Computed values

Calculations on tetragonal Ti5Se4(110) on rock-salt KH(100) with r²SCAN+rVV10 (remark: this method failed a lab check: work of separation) yield a work of separation per unit area of 0.63 J/m2.

With r²SCAN+rVV10, we obtain for hexagonal Hf(0001) on α-Al4SiC4(10-10) (remark: this method failed a lab check: work of separation) a work of separation per unit area of 3.37 J/m2.

Calculations on P63/mmc Ti2GaC(0001) on Cmc21 MoP2(010) with r²SCAN+rVV10 yield a work of separation per unit area of 3.58 J/m2, a shortest distance across the interface of 2.30 Å and a contact potential difference (CPD) of -0.11 eV.

With r²SCAN+rVV10, we obtain for the interface between Ni(111) and TaN-terminated TaN(0001) (ε-TaN type) an interface separation energy of 2.77 J/m2, an interfacial work of adhesion (bounded above by 2γ of the metal) of 2.77 J/m2, a contact angle of 83 degrees and an equilibrium interfacial distance d0 of 1.92 Å.

With r²SCAN+rVV10, we obtain for β-SiB3(010) on orthorhombic Zn2SnO4(100) [spinel (110)] a work of separation per unit area of 3.41 J/m2, a shortest distance across the interface of 1.50 Å and an interfacial dipole energy of 1.01 eV.

Calculations on rhombohedral Ba2PCl(10-14) on tetragonal SnO2(100) with r²SCAN+rVV10 yield a work of separation per unit area of 1.25 J/m2, a shortest distance across the interface of 2.42 Å and an interfacial dipole energy of -2.81 eV.

Calculations on C15 YPt2(100) on trigonal SrMg2As2(0001) with r²SCAN+rVV10 (remark: this method failed a lab check: work of separation) yield a work of separation per unit area of 2.02 J/m2.

Calculations on Fm-3m CdO(100) on P63/mmc InGaO3(10-12) with r²SCAN+rVV10 yield a work of separation per unit area of 1.51 J/m2, a shortest distance across the interface of 2.13 Å and an interfacial dipole energy of -2.73 eV.

Calculations on the interface between K(110) and rhombohedral perovskite-structured LaAlO3(11−20) with r²SCAN+rVV10 (remark: this method failed a lab check: a work of adhesion's change between two substrates) yield an interface separation energy of 0.500 J/m2, an interfacial work of adhesion (bounded above by 2γ of the metal) of 0.265 J/m2 and a contact angle of 0 degrees.

With r²SCAN+rVV10, we obtain for cubic Nb3Al2C(100) on hexagonal Mg(10-10) a work of separation per unit area of 2.41 J/m2, a shortest distance across the interface of 2.15 Å and a contact potential difference (CPD) of 0.393 eV.

With r²SCAN+rVV10, we obtain for fcc Ac(110) on tetragonal Ba2CaWO6(112), coincidence cell 3 (remark: this method failed a lab check: work of separation) a work of separation per unit area of 1.83 J/m2.

With r²SCAN+rVV10, we obtain for cubic ZnGa2O4(100) on tetragonal Ba2PbO4(001) a work of separation per unit area of 1.62 J/m2, a shortest distance across the interface of 1.81 Å and an interfacial dipole energy of 2.44 eV.